Computed values

| Crystal | Space group | System | Theory | Remark | Highest zone-center phonon [cm-1] |
|---|---|---|---|---|---|
| cubic Ti₃AuN | Pm3̄m | (001) biaxial strain, ε = +1% | HSE06 | without LO-TO splitting | 693 |
| Y2ScRh3 | P4/mmm | - | PBEsol | without LO-TO splitting | 268 |
| SrVI$_{4}$ | P2/m | - | PET-OMat-S+D3(BJ) (machine-learned potential) | without LO-TO splitting | 188 |
| Pb$_{3}$As$_{4}$ | P$\bar{4}$3m | - | PET-OMat-S (machine-learned potential) | without LO-TO splitting | 177 |
| Al$_{2}$CO | R$\bar{3}$m | at 3 GPa | PBEsol | without LO-TO splitting | 775 |
| CrRh$_{2}$ | Immm | - | MACE-MPA-0 (machine-learned potential) | not the ground state; without LO-TO splitting | 200 |
| Ge5Si | P21 | - | PET-OMat-S (machine-learned potential) | without LO-TO splitting | 363 |
| BiAu$_{3}$O$_{6}$ | C2/m | - | r2SCAN | without LO-TO splitting | 693 |